DFT results

Compound & Space group & Functional & Result \\
\hline
CsSbTe3Zn & Cmcm & r2SCAN+rVV10 & hull distance 0.0 meV/atom; atomisation energy per atom 2.75 eV/atom; Fermi-level density of states 0.03 per eV per atom; band value of the electronic specific heat coefficient 0.48 mJ/(mol K²); calculated density 5.53 g/cm3; DFT+SOC formation energy -0.614 eV/atom \\
intermetallic Mg5GaSn4 & P4/mmm & r²SCAN & hull distance 115 meV/atom; atomisation energy per atom 2.53 eV/atom; Fermi-level density of states 0.39 per eV per atom; band value of the electronic specific heat coefficient 9.3 mJ/(mol K²); calculated density 4.92 g/cm3; DFT+SOC formation energy -0.083 eV/atom \\
lanthanum neptunium oxide LaNp4O12 & C2/m & r²SCAN & hull distance 73 meV/atom; atomisation energy per atom 6.52 eV/atom; Fermi-level density of states 0.10 per eV per atom; band value of the electronic specific heat coefficient 4.1 mJ/(mol K²); calculated density 7.26 g/cm3; DFT+SOC formation energy -3.302 eV/atom \\
intermetallic La5Ag2Au5 & C2/m & r²SCAN & hull distance 66 meV/atom; atomisation energy per atom 4.24 eV/atom; Fermi-level density of states 0.64 per eV per atom; band value of the electronic specific heat coefficient 18.1 mJ/(mol K²); calculated density 9.98 g/cm3; DFT+SOC formation energy -0.719 eV/atom \\
intermetallic La4Ir2Au & Pnma & r²SCAN & hull distance 0.0 meV/atom; atomisation energy per atom 5.59 eV/atom; Fermi-level density of states 0.62 per eV per atom; band value of the electronic specific heat coefficient 10.15 mJ/(mol K²); calculated density 9.26 g/cm3; DFT+SOC formation energy -0.795 eV/atom \\
scandium titanium nitride ScTiN & Pnma & r²SCAN & hull distance 106 meV/atom; atomisation energy per atom 5.86 eV/atom; Fermi-level density of states 0.51 per eV per atom; band value of the electronic specific heat coefficient 3.57 mJ/(mol K²); calculated density 4.15 g/cm3 \\
La2Au4Al3Ge & P-4m2 & r²SCAN & hull distance 38 meV/atom; atomisation energy per atom 4.39 eV/atom; Fermi-level density of states 0.51 per eV per atom; band value of the electronic specific heat coefficient 12.1 mJ/(mol K²); calculated density 9.71 g/cm3; DFT+SOC formation energy -0.801 eV/atom \\
copper indium silicide Cu2InSi & P21/m & r²SCAN & hull distance 90 meV/atom; atomisation energy per atom 3.69 eV/atom; Fermi-level density of states 0.27 per eV per atom; band value of the electronic specific heat coefficient 2.52 mJ/(mol K²); calculated density 7.16 g/cm3 \\